Simulation summary

Ti6Nb2Bi (space group P21/m)
functional: r2SCAN
maximum spin moment within an atomic sphere: 0.95 μ_B

Bi2MnSnO6 (space group R3)
functional: r2SCAN+U
maximum spin moment within an atomic sphere: 4.18 μ_B

TlCuPu2Se4 (space group Cmcm)
functional: r2SCAN+rVV10
maximum spin moment within an atomic sphere: 4.80 μ_B

ThCo2Sn2 (space group P4/nmm)
functional: r2SCAN
maximum spin moment within an atomic sphere: 1.35 μ_B

Ti13Sn3 (space group Amm2)
functional: r2SCAN
maximum spin moment within an atomic sphere: 0.76 μ_B

Fe3CuSb12 (space group R-3)
functional: r2SCAN
maximum spin moment within an atomic sphere: 1.62 μ_B

Mn4GaGe3 (space group R3)
functional: r2SCAN
maximum spin moment within an atomic sphere: 3.31 μ_B

NiPt6Zn (space group P4/mmm)
functional: r2SCAN
maximum spin moment within an atomic sphere: 1.06 μ_B

MnRh6Pd (space group P4/mmm)
functional: r2SCAN
maximum spin moment within an atomic sphere: 3.63 μ_B

KAgZnCl5 (space group C2/c)
functional: r2SCAN+rVV10
maximum spin moment within an atomic sphere: 0.22 μ_B
mean spin-splitting energy over the uppermost 1 eV of the occupied bands: 0.020 eV
avg. spin splitting (CBM to CBM + 1 eV): 0.015 eV
energy of the lowest competing magnetic order relative to the lowest altermagnetic order: 0.3 meV per magnetic atom

RbHgFe2Br8 (space group P-1)
functional: r2SCAN+U+rVV10
maximum spin moment within an atomic sphere: 3.88 μ_B
energy of the lowest competing magnetic order relative to the lowest altermagnetic order: -5.4 meV per magnetic atom

La2Mn2Se5 (space group Ima2)
functional: r2SCAN+rVV10
maximum spin moment within an atomic sphere: 4.20 μ_B
energy of the lowest competing magnetic order relative to the lowest altermagnetic order: -12 meV per magnetic atom